Computed values

[HSE06] Rb4CuAu3O8 [Cm, monoclinic], at 1 GPa: longest distance from Rb to its first shell of neighbours = 3.074 Å, change in volume = -4.335 %